## Mo8Cr (I4/mmm)
PBEsol+SOC results
density of states within about 0.2 eV of the Fermi level: 0.638 states/eV per atom

## ScCu2Zn2 (P2_1/m)
r²SCAN results
resistivity times mean free path along worst axis: 24.4 ×10⁻¹⁶ Ω m²